Simulation summary

compound; space group; case; theory; remark; result
SrSnO3; Imma; +1.2% uniaxial strain along [010]; r2SCAN meta-GGA; doubtful; reciprocal of the direction-averaged inverse hole effective mass 1.673 m_0
rhombohedral Mg₂Zn₃SSe₄; R3m; -; r2SCAN meta-GGA; -; reciprocal of the direction-averaged inverse hole effective mass 0.435 m_0
cubic TiRuFeGe; F4̄3m; -; SCAN+rVV10; -; "reciprocal of the direction-averaged inverse hole effective mass 0.292 m_0; median energy of optical excitations 3.060 eV"
Ra3Sr3S2O4; P-1; -; r²SCAN+D3(BJ); doubtful; reciprocal of the direction-averaged inverse hole effective mass 1.026 m_0